DFT (r2SCAN) run on Au3AlO2 (R-3m) finished: unit-cell volume (hexagonal axes) = 238.7 Å³, number of atoms in the cell = 18
r²SCAN+rVV10 run on Ag2Nb3O7F3 (Cc) finished: cell volume V (60 atoms) = 797.4 Å³, volume per atom = 13.29 Å³
DFT-PBE run on Cu2SSe (P3m1) finished: cell volume V = 223.8 Å³, number of atoms in the cell = 12
DFT-PBEsol run on Ca-In-Bi compound CaIn2Bi2 (P63/mmc) finished: cell volume V (10 atoms) = 336.2 Å³